When Al1 Cr2 Na1 O8 (C2/m) is calculated with r2SCAN+SOC, the valence-band spin splitting is 0.00 meV, the linear-in-k valence-band spin-splitting parameter is 0.00 eV Å, the spin-orbit-induced spin splitting in the conduction band is 0.00 meV and the conduction-band spin-splitting coefficient α is 0.00 eV Å.
We ran r2SCAN+SOC on Ca2 N6 Si2 Sr3 (C2/c) and found that its valence-band spin splitting is 0.00 meV, its linear-in-k valence-band spin-splitting parameter is 0.00 eV Å, its spin-orbit-induced spin splitting in the conduction band is 0.00 meV and its conduction-band spin-splitting coefficient α is 0.00 eV Å.
When B6 Ba7 O18 Sn1 (R-3) is calculated with r2SCAN+SOC, the valence-band spin splitting is 0.00 meV, the linear-in-k valence-band spin-splitting parameter is 0.00 eV Å, the spin-orbit-induced spin splitting in the conduction band is 0.00 meV and the conduction-band spin-splitting coefficient α is 0.00 eV Å.
When Ag1 H1 I2 (Pccm) is calculated with r2SCAN+SOC, the valence-band spin splitting is 0.00 meV, the linear-in-k valence-band spin-splitting parameter is 0.00 eV Å, the spin-orbit-induced spin splitting in the conduction band is 0.00 meV and the conduction-band spin-splitting coefficient α is 0.00 eV Å.
We ran r2SCAN+SOC on P1 Rh1 Se1 (P2_13) and found that its valence-band spin splitting is 35 meV and its spin-orbit-induced spin splitting in the conduction band is 40 meV.
When I2 Pd1 S6 (P-1) is calculated with r2SCAN+SOC, the valence-band spin splitting is 0.00 meV, the linear-in-k valence-band spin-splitting parameter is 0.00 eV Å, the spin-orbit-induced spin splitting in the conduction band is 0.00 meV and the conduction-band spin-splitting coefficient α is 0.00 eV Å.
When C8H14O10S2 (P21) is calculated with r2SCAN+SOC, the valence-band spin splitting is 0.00 meV and the spin-orbit-induced spin splitting in the conduction band is 0.00 meV.
We ran r2SCAN+SOC on Ba3 N8 O6 P6 (P-3) and found that its valence-band spin splitting is 0.00 meV, its linear-in-k valence-band spin-splitting parameter is 0.00 eV Å, its spin-orbit-induced spin splitting in the conduction band is 0.00 meV and its conduction-band spin-splitting coefficient α is 0.00 eV Å.